At the DFT-HSE06 level, Rb2SiBrCl5 in I4mm shows a computed VBM–CBM gap of 3.84 eV.
According to DFT-HSE06, RbSmO₂ in #166 (remark: 4f levels left out) has a computed VBM–CBM gap of 4.93 eV.
At the DFT-HSE06 level, ZrCuAl in #74 shows a computed VBM–CBM gap of 0.00 eV.
At the B3LYP level, lawrencite (FeCl₂) in #166 shows a computed VBM–CBM gap of 3.40 eV.
At the TASK level, CaMgPH in R-3m (+1% biaxial strain in the (11-20) plane) shows a computed VBM–CBM gap of 2.43 eV.
According to HSE06+D3, a sheet of Bi₃Sb₃S₂Te₇ in #1 (2 layers) has a computed VBM–CBM gap of 0.98 eV.
According to B3LYP, monoclinic Bi₃FeMo₂O₁₂ has a computed VBM–CBM gap of 3.84 eV.
According to r2SCAN+U, Na₂CaPuF₈ in #119 has a computed VBM–CBM gap of 2.48 eV.
At the HISS level, Ba2GeSe4 in Ama2 (-2.4% biaxial strain in the (001) plane) shows a computed VBM–CBM gap of 2.98 eV.
At the DFT-HSE06 level, CaY₂S₄ in #63 shows a computed VBM–CBM gap of 2.23 eV.
According to DFT-PBEsol, NaK2I3 in P-3m1 has a computed VBM–CBM gap of 3.73 eV.
According to DFT-r2SCAN, MgRuSi₄ in #140 has a computed VBM–CBM gap of 0.00 eV.
According to DFT-HSE06, the (11-20) surface of Mg2CdZnO4 in P3m1 (6.7 Å film) has a computed VBM–CBM gap of 3.03 eV.
At the DFT-r2SCAN level, CaScGa2 in Amm2 shows a computed VBM–CBM gap of 0.00 eV.
At the DFT (LDA) level, RbKSb₂S₄ in #5 shows a computed VBM–CBM gap of 1.53 eV.
According to DFT-HSE06, Ca₃La₂N₄ in #12 has a computed VBM–CBM gap of 0.38 eV.